First-principles data

With GGA-PBEsol, we obtain for Rb4H4TeS3 [Cm] a lowest optical phonon at the zone centre (negative if imaginary) of 29.59 cm⁻¹, a mean electronic relative permittivity of 4.250 and a long-wavelength refractive index (mean over directions) of 2.062.
With DFT-LDA, we obtain for Cu3AgCl4 [I-42m] a lowest optical phonon at the zone centre (negative if imaginary) of 15.71 cm⁻¹.
With GGA-PBEsol, we obtain for LiAgTe [P-6m2] a lowest optical phonon at the zone centre (negative if imaginary) of -41.23 cm⁻¹.
With SevenNet-l3i5 (machine-learned potential), we obtain for orthorhombic ZrV2C2 [Immm, no. 71] a lowest optical phonon at the zone centre (negative if imaginary) of 132.8 cm⁻¹.
Calculations on rhombohedral Y2PTe [R-3m, no. 166] with HSE yield a lowest optical phonon at the zone centre (negative if imaginary) of 126.1 cm⁻¹.
Calculations on tetragonal Ti2ZnGa [P4/mmm, no. 123] with GGA-PBEsol yield a lowest optical phonon at the zone centre (negative if imaginary) of 154.7 cm⁻¹.
With HSE, we obtain for ZnRh2Ga [Fm-3m] a lowest optical phonon at the zone centre (negative if imaginary) of 198.0 cm⁻¹.
Calculations on cubic V3CuN [Pm-3m, no. 221] (on the lattice of Co3CuN) with HSE yield a lowest optical phonon at the zone centre (negative if imaginary) of 201.3 cm⁻¹.
With GGA-PBEsol, we obtain for hexagonal Mo4AlC2As [P-6m2, no. 187] a lowest optical phonon at the zone centre (negative if imaginary) of 61.16 cm⁻¹, a resistivity from phonons at 300 K (in the basal plane) of 38.50 μΩ cm, a resistivity from phonons at 300 K (along c) of 169.8 μΩ cm, an electron-phonon coupling constant λ of 1.117 and an electrons' mean free path at 300 K of 1.899 nm.
Calculations on orthorhombic Cu2GeTe3 [Imm2, no. 44] (-2.25% uniaxial strain along [001]) with r²SCAN yield a lowest optical phonon at the zone centre (negative if imaginary) of 48.43 cm⁻¹.
With rVV10, we obtain for MnFeSe2 [P-4m2] a lowest optical phonon at the zone centre (negative if imaginary) of 92.56 cm⁻¹.
With PET-MAD-S 1.6 (machine-learned potential), we obtain for trigonal NbZrC [P3m1, no. 156] a lowest optical phonon at the zone centre (negative if imaginary) of 137.3 cm⁻¹.
With rVV10, we obtain for monoclinic BiIn3Se6 [Pm, no. 6] a lowest optical phonon at the zone centre (negative if imaginary) of 30.25 cm⁻¹.
With GGA-PBEsol, we obtain for BaTiAs2O8 [C2/m] a lowest optical phonon at the zone centre (negative if imaginary) of 35.02 cm⁻¹.
Calculations on SrPbC4N4S4 [C2] with HSE yield a lowest optical phonon at the zone centre (negative if imaginary) of 34.90 cm⁻¹.
Calculations on Al2B3N5 [R3m] (at 20 GPa) with r²SCAN yield a lowest optical phonon at the zone centre (negative if imaginary) of 137.4 cm⁻¹, a mean lattice thermal conductivity at 300 K of 138.6 W/(m K), a lattice thermal conductivity across the c axis at 300 K of 176.0 W/(m K) and a mean lattice thermal conductivity at 300 K with a single isotope of each element of 148.0 W/(m K).
Calculations on cubic ScPdNi4 [F-43m, no. 216] (-1.5% uniaxial strain along [110]) with SevenNet-0 (machine-learned potential) yield a lowest optical phonon at the zone centre (negative if imaginary) of 80.39 cm⁻¹.
Calculations on cubic VMnGa2 [F-43m, no. 216] with r²SCAN (remark: doubtful: a missing or small moment may come from starting with too little spin, or none) yield a lowest optical phonon at the zone centre (negative if imaginary) of 145.2 cm⁻¹.
Calculations on chalcostibite CuSbS2 [Pnma, no. 62] with r²SCAN yield a lowest optical phonon at the zone centre (negative if imaginary) of 35.14 cm⁻¹.
With PET-MAD-S 1.6 (machine-learned potential), we obtain for MgZn7SSe7 [P3m1] a lowest optical phonon at the zone centre (negative if imaginary) of 24.25 cm⁻¹.
With rVV10, we obtain for BiSb3P4Se4 [P1] a lowest optical phonon at the zone centre (negative if imaginary) of 26.79 cm⁻¹.
Calculations on tetragonal Ba2Sr2Zn [P4/mmm, no. 123] with PET-OMat-S (machine-learned potential) yield a lowest optical phonon at the zone centre (negative if imaginary) of 22.50 cm⁻¹.
Calculations on tetragonal Ba4Hf3O10 [I4/mmm, no. 139] with r²SCAN yield a lowest optical phonon at the zone centre (negative if imaginary) of 51.90 cm⁻¹.
Calculations on HgZn4Se4Te [Imm2] with PET-MAD-S 1.6 (machine-learned potential) yield a lowest optical phonon at the zone centre (negative if imaginary) of 22.89 cm⁻¹, a mean lattice thermal conductivity at 300 K of 2.575 W/(m K) and a mean lattice thermal conductivity at 300 K with a single isotope of each element of 2.649 W/(m K).